Simulation summary

compound & symmetry & theory & remark & result \\
\hline
ZrW$_2$(110) contact to cubic CdSe(110) & - & r2SCAN+rVV10 with HSE06 band edges & this method failed a lab check: a barrier's change between two metals on one substrate & electron Schottky barrier -0.34 eV; hole Schottky barrier 1.73 eV \\
Mn$_2$PtAu$_4$ & C2/m & r2SCAN & - & N(E$_F$) including spin-orbit coupling 0.32 per eV per atom \\